Computed values

When Ni3Cu4Ge2 (space group P-62m) is calculated with r2SCAN, the colour parameter L* is 79, the CIE a* is 1, the CIELAB b* (+ yellow, − blue) is 9 and the chroma C* is 9.
When Mo4W3Nb (space group Pmmm, no. 47) is calculated with r2SCAN, the colour parameter L* is 79, the CIE a* is 2, the CIELAB b* (+ yellow, − blue) is -1 and the chroma C* is 3.
When NbTa2C2 (space group C2/c, no. 15) is calculated with r2SCAN, the colour parameter L* is 77, the CIE a* is 0.00, the CIELAB b* (+ yellow, − blue) is 2 and the chroma C* is 2.
When IrLa2Si2 (space group C2/m, no. 12) is calculated with r2SCAN, the colour parameter L* is 73, the CIE a* is 3, the CIELAB b* (+ yellow, − blue) is 2 and the chroma C* is 3.